DFT results

With r2SCAN+rVV10, we obtain for triclinic MnGa₂Te₃S [P1] an elastic constant (C45) of -0.5 GPa, an elastic constant (C46) of -0.4 GPa and an elastic constant (C56) of 1.2 GPa. With r2SCAN, we obtain for orthorhombic Ti₃Rh₂Pt [Cmmm] an elastic constant (C44) of 71.2 GPa, an elastic constant (C55) of 74.7 GPa and an elastic constant (C66) of 109 GPa. With r2SCAN+rVV10, we obtain for AgCN4H4 [P-1] an elastic constant (C11) of 61.5 GPa, an elastic constant (C12) of 28.2 GPa, an elastic constant (C13) of 25.2 GPa, an elastic constant (C22) of 39.4 GPa, an elastic constant (C23) of 23.5 GPa and an elastic constant (C33) of 42.0 GPa. With r2SCAN, we obtain for Gd4Al4O11 [Pm] an elastic constant (C11) of 384 GPa, an elastic constant (C12) of 133 GPa, an elastic constant (C13) of 110 GPa, an elastic constant (C22) of 283 GPa, an elastic constant (C23) of 103 GPa and an elastic constant (C33) of 300 GPa. Calculations on orthorhombic Mg₃RhAu [Cmcm] with r2SCAN (remark: elastically unstable) yield an elastic constant (C44) of 66.1 GPa, an elastic constant (C55) of -5.1 GPa and an elastic constant (C66) of 66.5 GPa. Calculations on orthorhombic Hg₂ZnO₃ [Cmc2₁] with r2SCAN yield an elastic constant (C44) of 15.3 GPa, an elastic constant (C55) of 12.3 GPa and an elastic constant (C66) of 1.4 GPa. Calculations on sylvanite AgAuTe₄ with r2SCAN+rVV10 yield an elastic constant (C11) of 64.9 GPa, an elastic constant (C12) of 27.8 GPa, an elastic constant (C13) of 24.2 GPa, an elastic constant (C22) of 44.5 GPa, an elastic constant (C23) of 18.7 GPa and an elastic constant (C33) of 87.9 GPa. With r2SCAN+U and HSE06, we obtain for monoclinic CaGe₂VO₇ [C2] an elastic constant (C44) of 49.2 GPa, an elastic constant (C55) of 81.0 GPa, an elastic constant (C66) of 60.9 GPa, an elastic constant (C15) of 3.5 GPa, an elastic constant (C25) of 32.3 GPa and an elastic constant (C35) of 16.6 GPa. Calculations on trigonal CsLu(SeO₄)₂ [P3̄] with r2SCAN yield an elastic constant (C15) of -1.1 GPa. With r2SCAN, we obtain for monoclinic Sc₂Ni₂Ge [C2/c] an elastic constant (C44) of 49.6 GPa, an elastic constant (C55) of 55.2 GPa, an elastic constant (C66) of 53.7 GPa, an elastic constant (C15) of -18.5 GPa, an elastic constant (C25) of 11.7 GPa and an elastic constant (C35) of -16.1 GPa. With r2SCAN, we obtain for orthorhombic SrNbO₃ [Cmcm] an elastic constant (C44) of 52.6 GPa, an elastic constant (C55) of 69.7 GPa and an elastic constant (C66) of 60.1 GPa. Calculations on orthorhombic PTeCl₉ [Ima2] with r2SCAN+rVV10 yield an elastic constant (C11) of 23.7 GPa, an elastic constant (C12) of 9.3 GPa, an elastic constant (C13) of 8.2 GPa, an elastic constant (C22) of 20.7 GPa, an elastic constant (C23) of 11.2 GPa and an elastic constant (C33) of 21.5 GPa. With r2SCAN, we obtain for tetragonal TiNi₂Al₃ [P4/mmm] an elastic constant (C11) of 226 GPa, an elastic constant (C12) of 115 GPa, an elastic constant (C13) of 117 GPa, an elastic constant (C33) of 202 GPa, an elastic constant (C44) of 132 GPa and an elastic constant (C66) of 105 GPa. Calculations on CaMg2Au4Al [R-3m] with r2SCAN yield an elastic constant (C11) of 145 GPa, an elastic constant (C12) of 60.7 GPa, an elastic constant (C13) of 54.8 GPa, an elastic constant (C33) of 60.0 GPa, an elastic constant (C44) of 25.8 GPa and an elastic constant (C14) of -11.3 GPa. With r2SCAN, we obtain for orthorhombic CaAuZn₂ [Cmcm] an elastic constant (C44) of 23.9 GPa, an elastic constant (C55) of 32.5 GPa and an elastic constant (C66) of 20.5 GPa. With r2SCAN, we obtain for CaPdSi3 [I4mm] an elastic constant (C11) of 129 GPa, an elastic constant (C12) of 75.9 GPa, an elastic constant (C13) of 82.7 GPa, an elastic constant (C33) of 161 GPa, an elastic constant (C44) of 52.5 GPa and an elastic constant (C66) of 37.4 GPa. Calculations on tetragonal Ni₂RhCu [P4/mmm] with r2SCAN yield an elastic constant (C11) of 348 GPa, an elastic constant (C12) of 116 GPa, an elastic constant (C13) of 176 GPa, an elastic constant (C33) of 258 GPa, an elastic constant (C44) of 143 GPa and an elastic constant (C66) of 81.9 GPa. With r2SCAN+rVV10, we obtain for AlC3NH8Cl2 [P-1] an elastic constant (C11) of 18.9 GPa, an elastic constant (C12) of 6.9 GPa, an elastic constant (C13) of 6.4 GPa, an elastic constant (C22) of 22.4 GPa, an elastic constant (C23) of 6.2 GPa and an elastic constant (C33) of 21.2 GPa. With r2SCAN, we obtain for BaSr4Ca2 [C2/m] an elastic constant (C46) of -2.4 GPa. Calculations on orthorhombic Sc₃Zr₅ [Pmm2] with r2SCAN yield an elastic constant (C44) of 37.0 GPa, an elastic constant (C55) of 43.5 GPa and an elastic constant (C66) of 36.4 GPa. With r2SCAN+rVV10, we obtain for tetragonal HoAgTe₂ [P4̄2₁m] an elastic constant (C11) of 72.2 GPa, an elastic constant (C12) of 35.1 GPa, an elastic constant (C13) of 40.0 GPa, an elastic constant (C33) of 67.1 GPa, an elastic constant (C44) of 28.6 GPa and an elastic constant (C66) of 40.2 GPa. Calculations on monoclinic Sr₈AgGa₂ [C2/m] with r2SCAN yield an elastic constant (C11) of 24.7 GPa, an elastic constant (C12) of 13.0 GPa, an elastic constant (C13) of 12.2 GPa, an elastic constant (C22) of 37.0 GPa, an elastic constant (C23) of 14.0 GPa and an elastic constant (C33) of 31.9 GPa. With r2SCAN, we obtain for SrPdGe [P21/c] an elastic constant (C11) of 83.9 GPa, an elastic constant (C12) of 26.9 GPa, an elastic constant (C13) of 40.6 GPa, an elastic constant (C22) of 72.9 GPa, an elastic constant (C23) of 50.0 GPa and an elastic constant (C33) of 90.5 GPa. With r2SCAN, we obtain for hexagonal CaZnSi [P6₃/mmc] an elastic constant (C11) of 168 GPa, an elastic constant (C12) of 27.6 GPa, an elastic constant (C13) of 28.7 GPa, an elastic constant (C33) of 74.0 GPa and an elastic constant (C44) of 41.4 GPa.